Calculated properties

r2SCAN+rVV10 run on Cs2Pt3NpS6 [Fmmm] finished: sizes of spin moments (with spin-orbit coupling, Np) = 2.74 μB